The (010) surface of YMg5Rh6 (space group Cmmm) (ending in YMgRh2 over Mg2Rh2) was studied in r²SCAN, where its WF equals 3.84 eV.
orthorhombic ZnPdRhCa2 (space group Imm2) was studied in r²SCAN, where its bulk elastic modulus equals 75 GPa.
VH2 deposited on GaN (000-1) was studied in r2SCAN with HSE06 band edges (remark: this method failed its lab check), where its n-type Schottky barrier equals 0.20 eV and its p-type Schottky barrier equals 2.96 eV.
tetragonal SnCdNaTlS4 (space group I-4) was studied in GGA-PBEsol, where its cell volume per atom equals 25.8 A^3/atom.
Within r2SCAN+rVV10, C17H19ClN2S (space group Pc) is found to have a hull distance of 145 meV atom⁻¹, an E_coh per atom of 4.84 eV atom⁻¹ and a ρ of 1.36 g cm⁻³.
tetragonal TiSnPb2O6 (space group P4/mmm) was studied in HSE, where its calculated bandgap energy equals 3.05 eV.
tetragonal ZnAgCu (space group P4/nmm) was studied in r²SCAN, where its absorptive part of the interband relative permittivity at 3 eV equals 5.1 and its absorptive part of the interband relative permittivity at 5 eV equals 4.6.
Within HSE, NaYGe2O6 (space group C2/c) is found to have a calculated direct gap E_g^dir of 5.49 eV and a calculated E_g^SOC of 5.43 eV.
Within r2SCAN+rVV10 shifted to the HSE06 gap, Na5AuCl4 (space group I4/mmm) is found to have a refractive index in the long-wavelength limit of 1.86, an ion-clamped dielectric constant of 3.45, a 589 nm refractive index of 1.96, a birefringence in the long-wavelength limit of 0.090, a birefringence value (Δn) at λ = 589 nm of 0.161 and a direct-transition absorption onset at α = 1 × 10⁴ cm⁻¹ of 3.32 eV.
Within r2SCAN+rVV10, tetragonal InCd2NaTe4 (space group I-42m) is found to have a ρ of 5.03 g cm⁻³, an E_compound − E_competing phases of 27 meV atom⁻¹ and an E_coh per atom of 2.65 eV atom⁻¹.
Within r2SCAN+U, triclinic MnNi3Y4O12 (space group P-1) is found to have a cell volume per atom of 10.7 A^3/atom.
Within r2SCAN+rVV10, monoclinic C8H10Mn3N8O10 (space group P21/c) is found to have a DOS effective mass m_d* of the conduction band of 10 m_e, an effective density of states in the conduction band at 300 K of 8.5e+20 cm⁻³, a spacing of the two lowest conduction bands in the spin channel of the CBM of 0.00 eV, a hole DOS effective mass of 16 m_e, a hole effective density of states (Nv) at 300 K of 1.6e+21 cm⁻³ and a VB1–VB2 splitting in the spin channel of the VBM of 0.45 eV.